DFT results

PET-MAD-S 1.6 (machine-learned potential) gives Na3CuAgAuC6 in Cm a vt (polycrystal) of 2.365 km s⁻¹ and an elastic Debye temperature θD of 301.6 K.
r2SCAN meta-GGA gives Zn3AuPdIrZr3 in P-6 a magnitude of the Pd quadrupole coupling constant of 209 MHz, a Pd NQR frequency ν_NQR (highest line) of 62.6 MHz, a zinc electric field gradient (Vzz) of -2.71 ×10²¹ V/m², an EFG asymmetry (Zn) of 0.95, a magnitude of the Zn quadrupole coupling constant of 8.01 MHz and a Zn NQR frequency ν_NQR (highest line) of 2.14 MHz.
r²SCAN+rVV10 predicts that MnFr2S2 in Ibam has an energy above hull (E_hull) of 0.0 meV per atom, a ρ_calc of 5.62 g/cm³ and an E_form (SOC) of -1.308 eV atom⁻¹.
RPA@r²SCAN predicts that half-Heusler IrTiAs in F-43m has a formation energy of -0.85 eV atom⁻¹.
r2SCAN meta-GGA predicts that Chevrel-phase Mo6SrS8 has a pressure coefficient dω/dp of the highest optical phonon of 4.4 cm-1/GPa, a Grueneisen coefficient of the highest-lying vibrational mode of 0.60 and a bulk modulus of 60 GPa.
HSE06 hybrid DFT gives BiCuS2 in Pnma a calculated band gap of 1.33 eV. Experiment gives it a band gap of 1.65 eV.
r²SCAN+U+rVV10 gives CuBiGdO4 in I4mm a 6p orbital population per Bi atom (occupied states) of 1.4, an occupied Bi 6p band centre relative to the VBM of -3.78 eV, a 3d orbital population per Cu atom (occupied states) of 9.2, an occupied Cu 3d band centre relative to the VBM of -3.95 eV, a 2p orbital population per O atom (occupied states) of 5.0 and an occupied O 2p band centre relative to the VBM of -2.50 eV.
r2SCAN meta-GGA predicts that Li4P4O8N4H4·4H2O in P-1 has a C11 of 60.4 GPa, a C12 of 21.4 GPa, a C13 of 20.5 GPa, a C22 of 85.6 GPa, a C23 of 22.4 GPa and a C33 of 58.3 GPa.
r²SCAN shifted to the HSE06 gap predicts that CoLaN3 in P-1 has a refractive index at 589 nm in a direction 42° from the b axis of 2.85, a n(589 nm) at 32° from the a axis of 3.19 and a RI at 589 nm (36° from the c axis) of 4.83.
r2SCAN meta-GGA predicts that SnMn5 in Cmmm has a ⟨V_Bader⟩(Mn) of 14.7 Å^3 and a ⟨V_Bader⟩(Sn) of 23.4 Å^3.
r2SCAN meta-GGA predicts that Cu2InGaS4 in I-4 (on the lattice of Cu2InGaSe4) has a lowest optical-branch frequency at the BZ center (negative for an imaginary mode) of 79.05 cm⁻¹, a ⟨ε∞⟩ of 5.430 and a polarization-averaged long-wavelength refractive index of 2.330.
r²SCAN, against HSE06's band edges gives H in an interstitial position in AlBeHgCuTe4 in I-4 a donor ionisation energy (EC − ED) of 0.92 eV, an acceptor ionization energy of 0.81 eV, a distance of the deepest charge transition level from the closer band edge of 0.81 eV and a ΔE_form(H_i, q = +1) at the VBM of 1.04 eV.
DFT (PBEsol) gives FeCo2Ga3 in P4/mmm a second-order elastic constant C13 of 153.9 GPa, a second-order elastic constant C33 of 293.9 GPa, a second-order elastic constant C44 of 126.9 GPa, a largest local spin magnetic moment μ_spin of 0.227 μ_B, an isotropic Poisson ratio (VRH) of 0.292 and a longitudinal sound velocity vl (polycrystalline) of 5.992 km s⁻¹.
r²SCAN+DMFT at 600 K predicts that Cr4ZnN5 in I4/m (double counting: following, bands: r2scan, kelvin: 600) has a percentage of magnetic-ion-derived states at the poorer edge of the DMFT gap Eg, reported as 0 if Eg is zero or set by a wide band of 0.00 %.
r²SCAN+rVV10 with HSE06 band edges predicts that Fm-3m LuS(100)/Fm-3m MgS(100) (remark: this method failed a lab check: a barrier's change between two metals on one substrate) has an electron barrier height of 0.0568 eV and a hole barrier height of 3.78 eV.
r2SCAN meta-GGA predicts that HfMo2CN2 in I4mm has a ρ_calc of 10.30 g/cm³, a mean NN distance of 2.118 angstrom, an a of 3.078 angstrom, a length of lattice vector c of 13.97 angstrom and an average nearest-neighbor distance at the 6-coordinate Mo site of 2.268 angstrom.
r2SCAN meta-GGA predicts that MgCu6Zn6 in Immm has a DOS at the Fermi level of 0.27 per eV per atom.
r2SCAN meta-GGA predicts that NbTaBa2O6 in P4/mmm (1 + 1 superlattice) has a cell volume per atom of 13.8 Å³/atom.
r²SCAN+rVV10 predicts that C13H4BF10NO2S in P-1 has a boron electric field gradient (Vzz) of 3.71 ×10²¹ V/m², an EFG asymmetry (B) of 0.08, a magnitude of the B quadrupole coupling constant of 3.64 MHz, a B NQR frequency ν_NQR (highest line) of 1.82 MHz, a nitrogen electric field gradient (Vzz) of -5.58 ×10²¹ V/m² and an EFG asymmetry (N) of 0.93.
r²SCAN with HSE06 band edges predicts that Mg at the Y position in Cu3Y3Sb4 in I-43d (in the growth that favours it most) has a formation energy with the Fermi level at midgap of 0.64 eV.
MS1 gives AgTlSiSe4 in I-4 a formation energy of -0.28 eV atom⁻¹.
r2SCAN meta-GGA gives NbZrGe2Sb2 in P4mm (-2% biaxial strain in the (001) plane) a lowest optical-branch frequency at the BZ center (negative for an imaginary mode) of 106.6 cm⁻¹.
r2SCAN meta-GGA gives Sc6CrRu5 in Cmmm a chromium electric field gradient (Vzz) of 0.86 ×10²¹ V/m², an EFG asymmetry (Cr) of 0.09, a magnitude of the Cr quadrupole coupling constant of 3.12 MHz and a Cr NQR frequency ν_NQR (highest line) of 1.56 MHz.
r²SCAN+rVV10 with HSE06 band edges predicts that Cl at the O position in Ba4O3 in P-43m (in the growth that favours it most) has an energy of formation for net charge -3 with the electron chemical potential at the VBM of 2.71 eV.